DFT results

1. RaMnCO3F2 [P63/m]: r2SCAN+U electron density of states mass 0.50 m_e, effective density of conduction states at 300 K 8.9e+18 per cm³, distance to the next conduction band of its spin 0.15 eV, hole mass 43 m_e, hole density of states mass 24 m_e, effective density of valence states at 300 K 2.9e+21 per cm³
2. CdI2-type NiTe2: r2SCAN+rVV10 resistivity times mean free path along worst axis 14.2 ×10⁻¹⁶ Ω m²